Li4Ag3AuS4 [C2/m] / EV93 / mean electronic relative permittivity: 5.250 / long-wavelength refractive index (mean over directions): 2.291
MgGePAs [I212121] / r2SCAN meta-GGA / mean electronic relative permittivity: 9.144 / long-wavelength refractive index (mean over directions): 3.024
CuAlSTe [I212121] / r2SCAN meta-GGA (remark: doubtful) / mean electronic relative permittivity: 7.405 / mean lattice thermal conductivity at 300 K: 4.280 W/(m K) / mean lattice thermal conductivity at 300 K with a single isotope of each element: 4.321 W/(m K) / long-wavelength refractive index (mean over directions): 2.721
TlAg2InCl6 [R-3] / EV93 / mean electronic relative permittivity: 3.187 / long-wavelength refractive index (mean over directions): 1.785
Rb2YGaBr6 [R-3], fixed Rb2ScGaBr6 cell / r2SCAN meta-GGA / mean electronic relative permittivity: 3.495 / long-wavelength refractive index (mean over directions): 1.869 / birefringence (extraordinary less ordinary index): -0.035
NaRbK2OI2 [I4mm] / N12 / mean electronic relative permittivity: 3.011 / long-wavelength refractive index (mean over directions): 1.735
PbMg3SeTe3 [P3m1] / DFT (PBEsol) / mean electronic relative permittivity: 6.696 / long-wavelength refractive index (mean over directions): 2.588
KTlSeS [Ima2], +1.5% uniaxial strain along [010] / DFT (PBEsol) (remark: doubtful) / mean electronic relative permittivity: 6.891 / long-wavelength refractive index (mean over directions): 2.625
Mg2AgInSe4 [I-42m], +0.75% (100) biaxial strain / EV93 / mean electronic relative permittivity: 5.487 / long-wavelength refractive index (mean over directions): 2.342
ordered Ba0.5Sr0.5Pb2Te3 [C2/m], -3.6% [010] uniaxial strain / DFT (PBEsol) (remark: doubtful) / mean electronic relative permittivity: 16.06 / long-wavelength refractive index (mean over directions): 4.008
Sn3Pb5O12 [P1], -0.5% (001) biaxial strain / DFT (PBEsol) (remark: doubtful) / mean electronic relative permittivity: 7.398 / long-wavelength refractive index (mean over directions): 2.720
Mg3Y2O6 [R3m] / r2SCAN+D3(BJ)-ATM / mean electronic relative permittivity: 3.317 / long-wavelength refractive index (mean over directions): 1.821 / birefringence (extraordinary less ordinary index): -0.044
SrAl2Ge2O8 [P-3] / DFT (PBEsol) / mean electronic relative permittivity: 2.817 / long-wavelength refractive index (mean over directions): 1.678 / birefringence (extraordinary less ordinary index): 0.001
ordered Zn0.75Cd0.25S [P-43m] / r2SCAN+D4 / mean electronic relative permittivity: 5.467 / long-wavelength refractive index (mean over directions): 2.338 / birefringence (extraordinary less ordinary index): 0.000
BeCdSe2 [Cm], at 1 GPa / AK13 / mean electronic relative permittivity: 5.524 / long-wavelength refractive index (mean over directions): 2.350
ordered Hg0.25Zn0.75Se0.25Te0.75 [Pmm2] / r2SCAN+D3(BJ)-ATM (remark: doubtful) / mean electronic relative permittivity: 8.672 / long-wavelength refractive index (mean over directions): 2.945
ordered Hg0.25Cd0.75S [R3m], fixed HgZn3S4 cell / r2SCAN meta-GGA (remark: doubtful) / mean electronic relative permittivity: 6.207 / long-wavelength refractive index (mean over directions): 2.491
Hg3PbSe4 [P-43m] / DFT (PBEsol) (remark: doubtful) / mean electronic relative permittivity: 10.80 / long-wavelength refractive index (mean over directions): 3.286
CsPbBiCl6 [P312] / r2SCAN meta-GGA / mean electronic relative permittivity: 2.885 / long-wavelength refractive index (mean over directions): 1.699 / birefringence (extraordinary less ordinary index): -0.163
RbAuS [Cmcm] / r2SCAN+D3(BJ) / mean electronic relative permittivity: 4.313 / long-wavelength refractive index (mean over directions): 2.077
B6As3PSb2 [P1] / DFT (PBEsol) (remark: doubtful) / mean electronic relative permittivity: 10.57 / long-wavelength refractive index (mean over directions): 3.251
ordered PtSn0.75Si0.25S [P1] / r2SCAN meta-GGA (remark: doubtful) / mean electronic relative permittivity: 16.18 / long-wavelength refractive index (mean over directions): 4.023
ordered Mg0.25Cd0.75S0.5Se0.5 [R3m] / DFT (PBEsol) (remark: doubtful) / mean electronic relative permittivity: 6.407 / long-wavelength refractive index (mean over directions): 2.531
Cs2LaBiS4 [P2/m] / r2SCAN meta-GGA / mean electronic relative permittivity: 5.493 / long-wavelength refractive index (mean over directions): 2.344
Sc2InYN4 [P2/m] / DFT (PBEsol) (remark: doubtful: two programs disagree under PBEsol) / mean electronic relative permittivity: 10.13 / long-wavelength refractive index (mean over directions): 3.183
Mg4ZnHgO6 [C2/m] / DFT (PBEsol) / mean electronic relative permittivity: 4.627 / long-wavelength refractive index (mean over directions): 2.151
Li2AcBSe4 [I-42m] / r2SCAN meta-GGA / mean electronic relative permittivity: 5.956 / long-wavelength refractive index (mean over directions): 2.441
YCuSnSe3 [Ama2] / DFT (PBEsol) (remark: doubtful) / mean electronic relative permittivity: 12.97 / long-wavelength refractive index (mean over directions): 3.601
CsAuSe3 [C2/c], +1.2% [001]/[010] shear strain / DFT (PBEsol) (remark: doubtful) / mean electronic relative permittivity: 8.639 / long-wavelength refractive index (mean over directions): 2.939
NaLiCdTiO4 [I-4], -1.5% (001) biaxial strain / r2SCAN+D3(BJ) / mean electronic relative permittivity: 3.372 / long-wavelength refractive index (mean over directions): 1.836 / birefringence (extraordinary less ordinary index): 0.072
Mg2CdZn3O6 [P3m1], +1.6% (10-10) biaxial strain / DFT (PBEsol) (remark: doubtful) / mean electronic relative permittivity: 4.901 / long-wavelength refractive index (mean over directions): 2.214
ordered Sr0.75Ca0.25O [P-43m] / r2SCAN meta-GGA / mean electronic relative permittivity: 3.147 / long-wavelength refractive index (mean over directions): 1.774 / birefringence (extraordinary less ordinary index): 0.000